Ti<sub>2</sub>NbAl<sub>2</sub> (Amm2) by r2SCAN+rVV10 => unit-cell volume (10 atoms) 164.6 Å³, volume per atom 16.46 Å³
ordered Mg<sub>0.2</sub>Zn<sub>0.8</sub>Se (Imm2) by HSEsol => cell volume V (60 atoms) 1325 Å³
NbVN<sub>2</sub> (P-6m2) by r2SCAN => unit cell volume (Z = 1) 39.01 Å³
gallium monophosphide (GaP) (P4<sub>2</sub>/mnm) by r2SCAN+D3(BJ) => volume of the conventional unit cell 168.6 Å³, number of formula units Z 4
ZrTaV<sub>2</sub>Ge<sub>2</sub> (P4mm) by PET-OMAD-S (machine-learned potential) => conventional cell volume 93.73 Å³, number of formula units Z 1
BaSrZr<sub>2</sub>O<sub>6</sub> (Fm-3m) by PBEsol => unit cell volume 575.4 Å³, number of formula units Z 4
La<sub>6</sub>Y<sub>5</sub>ScO<sub>18</sub> (P2<sub>1</sub>/c) by r2SCAN => cell volume V (Z = 2) 897.6 Å³
ZrAu2CuZn2 (C2/m) by r2SCAN+SOC => conventional cell volume (12 atoms) 196.0 Å³
(N4H4)(Cl2)2 (P-1) by r2SCAN+rVV10 => volume of the conventional unit cell 188.5 Å³, number of atoms in the cell 12, volume per atom 15.71 Å³
Y<sub>4</sub>IrO<sub>3</sub> (Cmmm) by SevenNet-0 (machine-learned potential) => volume of the conventional unit cell 264.4 Å³, number of atoms in the cell 16
HfSn<sub>3</sub>O<sub>8</sub> (P2/m) by SevenNet-l3i5 (machine-learned potential) => cell volume 151.9 Å³, number of formula units Z 1, volume per atom 12.66 Å³
VFe<sub>2</sub>S<sub>4</sub> (Cm) by PBEsol => volume of the conventional unit cell 184.4 Å³, number of formula units Z 2
YTa<sub>3</sub>O<sub>9</sub> (P2<sub>1</sub>/m) by r2SCAN => unit cell volume 303.7 Å³, number of formula units Z 2
NiAg (R-3m) by EAM (force field) => unit cell volume (hexagonal axes) 87.30 Å³, number of formula units Z 3, volume per atom 14.55 Å³
Zr8CN2 (C2/m) by r2SCAN+D3(BJ) => unit cell volume (Z = 2) 390.4 Å³
HgTl<sub>2</sub>SnI<sub>4</sub> (C2/m) by PBEsol => volume of the conventional unit cell 588.2 Å³, number of atoms in the cell 16
Si2SeS3 (P-3m1) by PET-OMat-S+D3(BJ) (machine-learned potential) => conventional cell volume 227.4 Å³, number of atoms in the cell 12
Hf4WMn5 (P4/mmm) by PET-OMat-S (machine-learned potential) => unit-cell volume 152.7 Å³, number of atoms in the cell 10, volume per atom 15.27 Å³
Co<sub>3</sub>Ir (P-1) by r2SCAN => volume of the unit cell 188.5 Å³, number of atoms in the cell 16
Rh<sub>8</sub>PdPt (P4/m) by r2SCAN => volume of the conventional unit cell 139.9 Å³, number of atoms in the cell 10
magnesium fluorotitanate (MgTiF<sub>6</sub>) (Fm-3m) by r2SCAN => unit-cell volume 454.4 Å³, number of atoms in the cell 32, volume per atom 14.20 Å³
tetragonal Al₈Mn₄Y (I4/mmm, #139) by r2SCAN => conventional cell volume (26 atoms) 402.2 Å³
ordered InSe<sub>0.5</sub>S<sub>0.5</sub> (P-6m2) by r2SCAN+D4 => unit cell volume (8 atoms) 226.3 Å³, volume per atom 28.29 Å³
Y<sub>4</sub>MgS<sub>7</sub> (Cm) by r2SCAN => volume of the conventional unit cell (24 atoms) 530.2 Å³, volume per atom 22.09 Å³